DFT results

1. Zn5Hg3Se4Te4 [Cm]: r2SCAN conventional cell volume 897.4 Å³, number of formula units Z 2, volume per atom 28.04 Å³
2. Cd₂AgAu [#225]: optB88-vdW unit cell volume (Z = 4) 312.5 Å³
3. FeSr₃O [#221]: r2SCAN volume of the conventional unit cell (5 atoms) 136.0 Å³
4. AlCrGaInO₆ [#146]: LDA unit cell volume (hexagonal axes) 290.5 Å³, number of atoms in the cell 30, volume per atom 9.683 Å³
5. SrCa3 [Pm-3m]: PBEsol unit-cell volume (4 atoms) 172.8 Å³
6. Cu₂AgRh [#25]: PET-OMat-S (machine-learned potential) unit-cell volume (4 atoms) 56.42 Å³
7. orthorhombic MnGdO₃: PBE0 unit-cell volume (Z = 4) 232.6 Å³
8. NbW₂CN₂ [#156]: PET-OMAD-S (machine-learned potential) volume of the unit cell (Z = 1) 62.39 Å³